Simulation summary

Within Boltzmann equation in r²SCAN, BeCdSn2As4 (I-4) is found to have a ratio of the best direction's lattice thermal conductivity to the worst's at 300 K by the Boltzmann equation in r2SCAN of 1.17, a lattice thermal conductivity in its worst direction at 300 K by the Boltzmann equation in r2SCAN of 11.17 W/(m K), a mean width of the phonons, as a share of their frequency, in r2SCAN at 300 K of 0.5 % and a mean lattice thermal conductivity at 300 K by the Boltzmann equation in r2SCAN of 12.41 W/(m K).